Computed values

1. SrCuInP2 in C2/m: r²SCAN elastic stiffness C44 7.5 GPa, elastic stiffness C55 13.8 GPa, elastic stiffness C66 22.8 GPa, elastic stiffness C15 10.6 GPa, elastic stiffness C25 4.9 GPa, elastic stiffness C35 8.1 GPa